Computed values

| compound | symmetry | system | observed | functional | remark | result |
|---|---|---|---|---|---|---|
| θ-Fe<sub>4</sub>Al<sub>13</sub> | C2/m, #12 | - | density 3.847 g/cm³ (monoclinic, single crystal) | r2SCAN meta-GGA | - | D<sub>calc</sub> 3.98 g/cm³; E<sub>hull</sub> (compound itself excluded from the hull) -10 meV atom⁻¹; cohesive energy 4.07 eV per atom; density of states at the Fermi level 0.21 per eV per atom |
| CeDyS<sub>3</sub> | P2<sub>1</sub>/m, #11 | - | - | r2SCAN meta-GGA | - | enthalpy of formation -2.4 eV per atom |
| Pt3Ni4 | Immm | spins ferromagnetic | - | r2SCAN meta-GGA | - | unit-cell edge length a 2.700 Å; cell parameter along the b axis 3.569 Å; c-axis length 18.60 Å; D<sub>calc</sub> 15.20 g/cm³; ⟨d<sub>NN</sub>⟩ 2.574 Å |
| C<sub>24</sub>H<sub>20</sub>I<sub>8</sub>N<sub>2</sub> | P-1, #2 | - | - | r2SCAN+rVV10 | - | E above hull 180 meV atom⁻¹; cohesive energy 4.69 eV per atom; D<sub>calc</sub> 2.91 g/cm³; energy of formation including the spin-orbit interaction -0.004 eV per atom |
| monoclinic HfO<sub>2</sub> | P2<sub>1</sub>/c, #14 | Ba<sub>Hf</sub>–Sr<sub>Hf</sub> | - | HSE06 hybrid DFT | the host may rearrange around Ba_Hf–Sr_Hf(0) | metastable charge-state transition level (-1/0) referenced to the VBM 2.01 eV; metastable charge-state transition level (-1/0) under the CBM 3.68 eV |
| Ca<sub>3</sub>Pd<sub>12</sub>Bi | P4/mmm, #123 | - | - | r2SCAN meta-GGA | - | DOS at E<sub>F</sub> 0.58 per eV per atom |
| Ag<sub>8</sub>Cd<sub>3</sub>ZrGe<sub>4</sub>Te<sub>12</sub>Se<sub>4</sub> | Cm, #8 | - | - | r2SCAN+rVV10 | - | mean atomic volume 30 Å^3/atom |
| GdPd | Cmcm, #63 | - | - | r2SCAN meta-GGA | - | real permittivity ε′ at 633 nm 0.52; optical dielectric constant (imaginary part, 633 nm) 16 |
| CaBO<sub>2</sub>(OH) | P2<sub>1</sub>/c, #14 | for T = 300 K | - | r2SCAN meta-GGA | - | κ<sub>L</sub>,a 5.7 W/m·K; lattice thermal conductivity along the b axis 5.1 W/m·K; κ<sub>lat</sub> (c axis) 4.8 W/m·K |
| rock-salt LaBi (100) with a cubic LaPt<sub>2</sub> (111) overlayer | - | - | - | r2SCAN+rVV10 | - | W<sub>sep</sub> 1.71 J/m²; shortest interfacial contact distance 2.72 Å; work function of the film minus that of the substrate -0.00636 eV |
| Fe<sub>2</sub>Pd | Fd-3m, #227 | - | - | r2SCAN meta-GGA | - | magnetization 1.77 T; spin polarisation at the Fermi level -53 % |
| Ga<sub>10</sub>Ge<sub>25</sub>Se<sub>65</sub> glass (at.%) | - | - | - | r2SCAN+rVV10 | a learned potential made the glass; this method failed its lab check; its conductivities tend to be low | 100 K thermal conductivity by the Allen-Feldman (AF) method 0.139 W/m·K; 150 K thermal conductivity by the Allen-Feldman (AF) method 0.150 W/m·K; 200 K thermal conductivity by the Allen-Feldman (AF) method 0.156 W/m·K; 250 K thermal conductivity by the Allen-Feldman (AF) method 0.158 W/m·K; 400 K thermal conductivity by the Allen-Feldman (AF) method 0.162 W/m·K; 500 K thermal conductivity by the Allen-Feldman (AF) method 0.162 W/m·K |